Formula, Symmetry, Theory, Relative mass loss Δm/m_0 for the first Br removal step [%]
RbSnBr3, "Cmcm, no. 63", r²SCAN+rVV10, 27.0